Simulation summary

The (101) face of Mg10Sb2Te7 [I-4m2] was studied in r2SCAN+rVV10, where its surface energy equals 0.5 J/m2.
Within DFT (PBEsol), the (110) face of IrNi3 [P4/mmm] (9.2 Å film) is found to have a surface energy of 2.8 J/m2.
Within DFT (r2SCAN), the (111) face of B2 YAu [Pm-3m] (outermost layer half a layer of Au, subsurface Y) is found to have a surface energy of 1.2 J/m2.
The (01-12) face of Sr2F5 [R3m] was studied in DFT (r2SCAN), where its surface energy equals 0.4 J/m2.
The (100) face of SrMg2PtSi [I4mm] (8.8 Å film) was studied in DFT (r2SCAN), where its surface energy equals 1.1 J/m2.
Within r2SCAN+rVV10, the (100) face of OsAs4 [P21/c] (remark: may be polar) is found to have a surface energy of 1.1 J/m2.
Within DFT (r2SCAN), the (10-10) face of hexagonal Fe3Sn is found to have a surface energy of 1.2 J/m2.
Within r2SCAN+rVV10, the (10-14) surface of NaZn4As3 [R-3m] is found to have a surface energy of 0.5 J/m2.
Within hybrid DFT (HSE06), the (100) face of LaIr2B2C [I4/mmm] (3.8 Å film) (remark: doubtful: it includes the strain energy of another functional's geometry) is found to have a surface energy of 2.2 J/m2.
Within DFT (r2SCAN), the (210) face of Co2MnAl [Fm-3m] is found to have a surface energy of 2.4 J/m2.
Within DFT (r2SCAN), the (10-2) face of TlZnB5O10 [P21/c] is found to have a surface energy of 0.9 J/m2.
Within DFT (PBEsol), the (11-20) face of PbAl2ZrO6 [P-3m1] (3.4 Å film) is found to have a surface energy of 0.4 J/m2.
The (01-1) surface of RbHg4In2Ga3Se6S6 [P1] was studied in DFT (r2SCAN), where its surface energy equals 0.3 J/m2.
The (110) surface of TaRhAl2 [P4/mmm] (4.1 Å film) was studied in DFT (r2SCAN), where its surface energy equals 2.0 J/m2.
The (20-1) face of Ag2InAlTe2Se2 [C2] was studied in r2SCAN+rVV10, where its surface energy equals 0.7 J/m2.
The (112) face of CaZn11 [I41/amd] was studied in DFT (r2SCAN), where its surface energy equals 1.2 J/m2.
The (001) surface of BaMn2P2 [I4/mmm] (ending in half a plane of Ba over P) was studied in DFT (r2SCAN) (remark: The ionisation energy lies outside the usual range, so it may be wrong), where its surface energy equals 0.7 J/m2.
Within DFT (r2SCAN), the (010) face of CsAsCl4 [P21] is found to have a surface energy of 0.1 J/m2.
Within DFT (r2SCAN), the (100) face of SrIrSi [P4/nmm] (6.1 Å film) is found to have a surface energy of 1.2 J/m2.
The (001) face of MnCoP [Pnma] (outermost layer Mn, subsurface P) was studied in DFT (r2SCAN), where its surface energy equals 2.0 J/m2.
Within DFT (r2SCAN), the (301) face of BaLaCuS3 [Pnma] is found to have a surface energy of 0.6 J/m2.
Within DFT (r2SCAN), the (110) surface of sulvanite Cu3NbS4 [P-43m] (ending in half a plane of Cu2S2 over CuNbS2) is found to have a surface energy of 0.7 J/m2.
Within DFT (r2SCAN), the (10-12) surface of Zr5Sn3O [P63/mcm] is found to have a surface energy of 1.4 J/m2.
The (10-12) face of tantalum(IV) carbide (TaC) [P63/mmc] was studied in DFT (r2SCAN), where its surface energy equals 2.4 J/m2. Experimentally, TaC (phase not stated) has a mean surface energy of 1.29 J/m² (1373 K).